Calculated properties

r2SCAN run on Mn5W (space group F-43m) finished: DOS(E_F) = 0.69 per eV per atom
r2SCAN with HSE06 band edges run on zincite (zinc(II) oxide), Mn_i (remark: further charges may be stable) finished: PL FWHM (300 K, electron capture, initial charge +3) = 0.64 eV
r2SCAN+rVV10 run on C2H18N18 (space group P-1) finished: distance to the convex hull = 263 meV per atom, E_coh per atom = 3.77 eV per atom, density = 1.55 g cm⁻³
r2SCAN+DMFT at 600 K run on ZnMn3O4 (space group P-43m), double counting: following, kelvin: 600 finished: magnetic-ion character at the poorer band edge in DMFT, set to 0 if gapless or if a wide band determines the gap = 0.00 %
r2SCAN run on Cu2Ga4Sc3 (space group C2/m) finished: DOS(E_F) = 0.46 per eV per atom
HSE06 with spin–orbit coupling run on LiNb3O8 (lithium triniobate) (space group P21/c), conduction-band electrons finished: Seebeck coefficient at 600 K and a carrier concentration of 1e+18 cm⁻³ = -762 μV/K, Seebeck coefficient at 600 K and a carrier concentration of 1e+19 cm⁻³ = -564 μV/K, Seebeck coefficient at 600 K and a carrier concentration of 1e+20 cm⁻³ = -366 μV/K, Seebeck coefficient at 600 K and a carrier concentration of 1e+21 cm⁻³ = -174 μV/K
r2SCAN+U run on LaBi3Mn8O20 (space group Pm) finished: calculated smallest valence-to-conduction band separation at the same k-point = 1.58 eV, calculated E_gap with SO coupling = 1.43 eV
LDA+U run on Li2N2Ti (space group P-3m1), uniaxial strain ∥ [1-100]: +2.4%, transverse dimensions constant (remark: without LO-TO splitting) finished: ω_max(Γ) = 684 cm⁻¹
PBEsol run on AuCrO2 (space group R-3m) (remark: not the ground state) finished: lowest q = 0 optical phonon frequency ν_opt (minus sign if imaginary) = 112.7 cm⁻¹
r2SCAN+DMFT at 600 K with a fixed double counting run on CMnV (space group P4/mmm), double counting: fixed, bands: r2scan, kelvin: 600 finished: magnetic-ion character at the poorer band edge in DMFT, set to 0 if gapless or if a wide band determines the gap = 0.00 %
HSEsol run on BeP2 (beryllium diphosphide) (space group P41212), (0 0 1)-oriented surface, 4.2-Å-thick slab finished: surface ionization energy = 5.92 eV
r2SCAN with HSE06's shift run on amorphous TiO2–ZnO (79 mol% TiO2, 21 mol% ZnO) (remark: a learned potential made the glass) finished: calculated Tauc optical gap = 4.011 eV, refractive index at a wavelength of 633 nm = 2.357
r2SCAN+rVV10 run on In32As24P8Cl (space group Imm2), no spin finished: V/N = 27.4 Å^3/atom
r2SCAN+U run on F11MnNaPb2 (space group C2/m) finished: largest magnetic moment from the spin density integrated over an atomic sphere = 4.14 μ_B
r2SCAN run on Ag2AuGaLa4 (space group R-3m), (11-20)-oriented surface, 7.9-Å-thick slab finished: surface energy = 0.84 J m-2
r2SCAN run on MgRh2Ti (space group Fm-3m) finished: unscreened intraband plasma energy = 2.33 eV, energy of the lowest-lying plasmon = 16.26 eV, solar absorptance α_s (opaque) = 42 %, daylight transmission at 10 nm thickness = 26 %, avg. Im ε_inter for λ from 800 to 2500 nm = 55